r2SCAN gives SrMn2AlAsO3 (I4mm, no. 107) a density of 5.15 g/cm^3 and an E_coh per atom of 4.94 eV per atom. PBEsol predicts that Zr substituting for Sc in BaSc2Pt2 (I4/mmm) (1 in 10) has a substitution energy of 0.52 eV. r2SCAN gives Mg4STe3 (Cm, no. 8) (+2% (001) biaxial strain, out-of-plane dimension fixed) an energy relative to the unstrained structure of 6.852 meV atom⁻¹ and a mean biaxial stress (tension positive) of 1.722 GPa. r²SCAN with HSE06 band edges predicts that Nd(Cd) in Cd4OS3 (Pmn2_1, no. 31) (4b (0.23, 0.68, 0.0)) (remark: 4f levels left out) has a (+1/0) charge transition level above the VBM of 1.75 eV and a (+1/0) charge transition level below the CBM of 0.02 eV. r2SCAN gives NiP (nickel monophosphide) (Pbca, no. 61) a mean on-site force constant Φ_ii of Ni of 168 N/m and a mean on-site force constant Φ_ii of P of 179 N/m. rMS-RPBEl gives neutral Zn(i) in Sr4PdZn3 (Pmm2, no. 25) (32-atom supercell) an average DOS within approximately ±0.4 eV of the Fermi level of 0.650 states/eV per atom. r2SCAN predicts that YAG (YAG) has a ⟨ħω_LO⟩ of 77 meV. r²SCAN+U gives InCrF6 (R-3, no. 148) a K_0 of 30 GPa.